Ti3Ir2Au (space group P4/mmm)
functional: r²SCAN
distance to the convex hull: 24 meV/atom
atomization energy per atom: 6.06 eV per atom
density of states at the Fermi energy: 0.72 per eV per atom
bare electronic specific heat coefficient γ: 10.20 mJ/(mol K²)
D_calc: 12.86 g/cm³
spin-orbit-corrected formation energy per atom: -0.781 eV per atom

InGaN2 (space group Cm)
functional: PET-OMAD-S (machine-learned potential)
αV/3 (300 K): 3.792 ×10⁻⁶ K⁻¹
Grüneisen coefficient at a temperature of 300 K: 0.732
Cp (300 K): 75.84 J/(mol K)
S_298.15: 80.92 J/(mol K)

Mg18In11 (space group Cm)
functional: r²SCAN
distance to the convex hull: 48 meV/atom
atomization energy per atom: 2.06 eV per atom
density of states at the Fermi energy: 0.35 per eV per atom
bare electronic specific heat coefficient γ: 23.5 mJ/(mol K²)
D_calc: 4.22 g/cm³

amorphous Zn63Sn26In11 oxide
functional: r²SCAN+rVV10
remark: a learned potential made the glass
phonon entropy Sph (T = 300 K): 2.69 k_B per atom
ZPE: 61.0 meV/atom